Computed values

formula; space group; system; observed; functional; remark; result
Na2CuHgCl6; P1; -; -; HSE; -; "computed least direct gap 2.74 eV; computed band gap with spin-orbit coupling 2.69 eV"
TiGeO4; I-4; +1.5% isotropic strain within the (001) plane; -; BEEF-vdW; doubtful; hole mass (harmonic mean over directions) 3.210 m_e
chalcopyrite MgGeAs2; -; -; -; r2SCAN+rVV10; -; bulk modulus 61 GPa
C5H5ClN4; Cmce; -; -; r2SCAN + SOC; -; "valence spin splitting 0.00 meV; valence spin splitting coefficient α 0.00 eV Å; conduction spin splitting 0.00 meV; conduction spin splitting coefficient α 0.00 eV Å"
lanthanum chromium titanium oxide (LaCrTiO6); P-31c; -; -; r2SCAN+U; -; "Curie temperature 36 K; mean field temperature 45 K; Curie Weiss temperature 45 K; magnon bandwidth 31 meV; spin wave stiffness 117 meV Å²; exchange stiffness 0.41 pJ/m"
NbRuSrBaO6; P6_3/mmc; -; -; PBEsol+DMFT at 600 K; -; magnetic ions' share of the states at the poorer edge of the gap by DMFT, taken as 0 if there is no gap or a wide band sets it 0.00 %
intermetallic WCo; Pmma; -; -; DFT-LDA; -; volume 12.4 Å³ per atom
C2H3P; Cmc21; on the lattice of C2H3As; -; r2SCAN+rVV10; -; mean electron mass 1.41 electron masses
ScRu6P4; P-6m2; -; -; r²SCAN; -; highest phonon energy 56 meV
CeTeI; Pmmn; -; -; r2SCAN+rVV10; -; volume 42.1 Å³ per atom
Hf2N2Se; P6_3/mmc; Al at the Hf position; -; HSE; -; "transition level above valence band (0/-1) 0.01 eV; transition level below conduction band (0/-1) 1.46 eV"
Rb2NaLi3H6; C2; -; -; WC; doubtful; mean electron mass 0.53 electron masses
CdZn3Se4; Amm2; Li on Zn's site, site 2a at 0 0 0.5; -; r2SCAN+rVV10 with HSE06 band edges; -; "transition level above valence band (0/-1) 0.06 eV; transition level below conduction band (0/-1) 1.97 eV"
intermetallic LiYAuGa; F-43m; -; -; MS-B86bl; -; energy of formation -0.69 eV per atom
barium bismuth phosphide (Ba6BiP3); P2_1/m; -; -; r2SCAN+rVV10; -; energy of formation -1.22 eV per atom
CuPt-ordered GaInP2; R3m; C at the P position, 3a site (0, 0, 0.62), most favorable growth conditions for the defect; -; r2SCAN with HSE06 band edges; -; formation energy with Fermi level in mid gap 1.73 eV
K2NiF4-type MgRb2F4; -; free carriers (electrons); -; r2SCAN + SOC; -; "Seebeck coefficient at 300 K (doping 1e+18 per cm³) -408 μV/K; Seebeck coefficient at 300 K (doping 1e+19 per cm³) -217 μV/K; Seebeck coefficient at 300 K (doping 1e+20 per cm³) -70 μV/K"
TlH5P2O8; C2/c; -; -; r²SCAN; -; "energy above hull 0.0 meV/atom; cohesive energy 4.35 eV/atom; density 3.56 g/cm³; formation energy with spin-orbit coupling -1.631 eV/atom"
barium manganese phosphide (BaMn2P2); I4/mmm; -; -; HSE; -; "elastic constant C33 87.4 GPa; elastic constant C44 22.1 GPa; elastic constant C66 38.6 GPa"
monoclinic ZrO2; -; Hf at the Zr position paired with La at the Zr position; -; r²SCAN; -; transition level above valence band (0/-1) 0.19 eV
Hf3Ru4Ga; R-3m; -; -; r²SCAN; -; energy of formation -0.77 eV per atom
gallium aluminum oxide (GaAl3O6); R-3; free carriers (electrons); -; HSE06 + SOC; -; "highest power factor over relaxation time (300 K) 2.6 ×10¹⁰ W/(m K² s); highest power factor over relaxation time (600 K) 7.0 ×10¹⁰ W/(m K² s); highest power factor over relaxation time (900 K) 13 ×10¹⁰ W/(m K² s)"
alpha-Ce(SO4)2·4H2O; -; free carriers (electrons); -; r2SCAN + SOC; "The undoped crystal's own electrons and holes change the coefficient by 10 μV/K or more up to 10¹⁸ per cm³ at 600 K and up to 10²⁰ at 900 K, and the second set's often at heavier doping and lower temperature too. Those values, of which some even have their sign reversed, hang on the gap, and on giving electrons and holes the same relaxation time. r2SCAN usually makes a gap too narrow. HSE06 gives these bands a gap of 2.56 eV; The electrons are so heavy that they may hop rather than move in bands, which the calculation assumes"; "Seebeck coefficient at 300 K (doping 1e+18 per cm³) -853 μV/K; Seebeck coefficient at 300 K (doping 1e+19 per cm³) -655 μV/K; Seebeck coefficient at 300 K (doping 1e+20 per cm³) -457 μV/K; Seebeck coefficient at 300 K (doping 1e+21 per cm³) -260 μV/K"
Sr3W2O9; C2/c; -; -; r²SCAN; -; "bulk over shear modulus 1.69; longitudinal sound speed 5.18 km/s; transverse sound speed 2.98 km/s; mean sound speed 3.31 km/s; Debye temperature 419 K; minimum lattice thermal conductivity 1.1 W/(m K)"
Cd4S3Se; Pm; neutral Se monovacancy, 32-site supercell, all Δμ = 0 relative to the elemental phases; -; r²SCAN; -; defect formation energy 2.87 eV
cubic Ba3SnO(100) on a fcc Cu(100) substrate, lattice match 2; -; -; -; r2SCAN+rVV10; -; "work of separation 1.66 J/m²; shortest distance across 3.04 Å; contact potential -1.99 eV"
hafnium titanium palladium arsenide (HfTi2Pd4As4); Pm; -; -; r²SCAN; -; "mean Bader basin volume (Hf) 13.5 Å³; mean Bader basin volume (Ti) 10.7 Å³; mean Bader basin volume (Pd) 17.9 Å³; mean Bader basin volume (As) 20.3 Å³"
yttrium americium nitride (YAm4N5); I4/m; -; -; r²SCAN; -; states at the Fermi level 0.81 per eV per atom
Ti3AlC2 on GaN(10-10); -; -; -; r²SCAN; -; interface energy -0.75 J/m²
intermetallic Cu3Al; Pmmm; -; Cu3Al (bcc, Im-3m): Young's modulus 81.4 GPa (polycrystal, 873 K); r²SCAN; -; "shear modulus 41.7 GPa; Young's modulus 114 GPa; Poisson ratio 0.37; density 7.44 g/cm³; hydrostatic bulk modulus 149 GPa; universal anisotropy index 20"
hexagonal CdS; -; -2.25% axial strain along [1-100] at fixed cross-section; unstrained CdS (P63mc): band gap 2.5 eV (298 K); WC; -; computed smallest direct gap 0.988 eV
Cs2GeICl3; Pnma; -; -; a fit to the RPA's screening (on r2SCAN's bands); -; inverse range of the screening 1.15 Å⁻¹